Calculated properties

We ran optPBE-vdW on gallium replacing antimony (8-fold site) in La$_{3}$TiSb$_{5}$ (P6$_{3}$/mcm, hexagonal) (1 in 20) and found that its D(E) averaged from about 0.4 eV below to about 0.4 eV above E$_{F}$ is 0.451 states/eV per atom.
When CaGeWO$_{6}$ (P$\bar{3}$1c, trigonal) is calculated with r²SCAN, the EFG V$_{zz}$ (Ca) is -0.67 ×10²¹ V/m², the asymmetry parameter η of the Ca EFG tensor is 0.00, the Ca quadrupolar coupling magnitude is 0.666 MHz, the maximum calcium nuclear quadrupole resonance (NQR) frequency is 0.143 MHz, the EFG V$_{zz}$ (Ge) is -0.45 ×10²¹ V/m² and the asymmetry parameter η of the Ge EFG tensor is 0.00.
In the lab, MnSiO3 (P-1) shows a density of 3.72 g/cm³ (298 K). We ran r²SCAN+U on rhodonite (manganese(II) metasilicate) (P$\bar{1}$, triclinic) and found that its crystal density is 3.74 g/cm³ and its formation energy with respect to competing phases is -4 meV atom⁻¹.
When Rb₂UCl₄F₂ (C2/m) is calculated with r²SCAN+U, the E above hull is 11 meV atom⁻¹ and the crystal density is 3.95 g/cm³.
When Mo$_{3}$N (R$\bar{3}$c, rhombohedral) is calculated with PBEsol, the intrinsic resistivity at 300 K is 36.1 μΩ-cm.
We ran r²SCAN on Ti$_{5}$CrMn$_{6}$ (Immm, orthorhombic) (+3% uniaxial strain along [010], other dimensions held) and found that its D(E) averaged from about 0.4 eV below to about 0.4 eV above E$_{F}$ is 0.996 states/eV per atom, its strain energy is 12.36 meV atom⁻¹ and its axial stress under uniaxial loading (tensile positive) is 10.24 GPa.
We ran r²SCAN+rVV10 on Cs$_{2}$MnCdBr$_{6}$ (P$\bar{3}$m1, trigonal) (1 + 1 superlattice) and found that its calculated E$_{gap}$ is 2.95 eV.
When DyMgAg (P$\bar{6}$2m, hexagonal) is calculated with r²SCAN, the mean atoms-in-molecules (AIM) basin volume for Dy is 20.4 Å^3, the mean atoms-in-molecules (AIM) basin volume for Mg is 9.2 Å^3 and the mean atoms-in-molecules (AIM) basin volume for Ag is 40.0 Å^3.
We ran r²SCAN on Sr(NO3)2 (Fdd2) and found that its mean atoms-in-molecules (AIM) basin volume for Sr is 16.6 Å^3, its mean atoms-in-molecules (AIM) basin volume for N is 6.0 Å^3 and its mean atoms-in-molecules (AIM) basin volume for O is 15.3 Å^3.
We ran r²SCAN on Ta2C (Pbcn) and found that its free-carrier plasma energy without interband screening is 2.85 eV, its lowest principal unscreened plasma frequency is 2.45 eV, its ħω of the lowest plasmon is 22.75 eV, its solar-weighted absorptance of an optically thick sample is 46 %, its fraction of daylight transmitted by a 10-nm-thick film is 24 % and its width of the hyperbolic region is 0.00 eV.
When a dilute solid solution of gallium in CaZnGe (P6$_{3}$/mmc, hexagonal) is calculated with r²SCAN (remark: it replaces Ge), the solution energy at the solubility limit is 0.13 eV and the ΔV is 1.5 Å³ per solute atom.
When Ti$_{6}$ON (P$\bar{3}$1c, trigonal) is calculated with r²SCAN, the volume is 13.6 Å³/atom.